- HfTa2NbC3 (space group R3m, No. 160): PET-OMat-S (machine-learned potential) unit cell volume (hexagonal axes) 271.5 Å³, number of formula units Z 3, volume per atom 12.93 Å³